{"formula": "YNiCuZn", "sg": "R3m", "xc": "DFT (PBEsol)", "cell volume (hexagonal axes, Z = 3) [Å³]": 197.4}
{"formula": "F1 H4 Li4 Rh1", "sg": "I4/m", "xc": "r2SCAN meta-GGA", "conventional cell volume (20 atoms) [Å³]": 204.8}
{"formula": "Al1 Rb1 Si1", "sg": "P4/nmm", "xc": "DFT (PBE)", "unit cell volume (6 atoms) [Å³]": 171.5, "volume per atom [Å³]": 28.58}
{"formula": "Ge7C", "sg": "Pm", "xc": "SevenNet-0 (machine-learned potential)", "remark": "doubtful: it relaxed to a cell whose proportions differ from the given one's by over 8%", "unit cell volume [Å³]": 158.4, "number of formula units Z": 1}